Computed values

We ran DFT (r2SCAN) on monoclinic LiPaU<sub>2</sub>S<sub>4</sub> [P2/m, no. 10] and found that its average volume per atom is 21.1 Å³/atom.
When tetragonal Ag<sub>2</sub>CdSiTe<sub>4</sub> [I-4, no. 82] (elements: metals) is calculated with DFT (r2SCAN), the energy cost of the most favourable interchange of two atoms of different species is 0.19 eV.